Computed values

PBE+D3(BJ) predicts that ordered WSe1.25Te0.75 (P3m1, No. 156) has a volume of the unit cell of 257.1 Å³ and a number of atoms in the cell of 12.

DFT-r2SCAN predicts that YSc3 (P-6m2, No. 187) has a volume of the unit cell of 108.4 Å³ and a number of atoms in the cell of 4.

DFT-PBEsol gives CdZn3SeTe3 (R3m, No. 160) a volume of the unit cell (hexagonal axes) of 670.2 Å³, a number of formula units Z of 3 and a volume per atom of 27.93 Å³.

rev-vdW-DF2 predicts that silicon phosphide (P-3m1, No. 164) has a volume of the unit cell of 82.13 Å³ and a number of formula units Z of 2.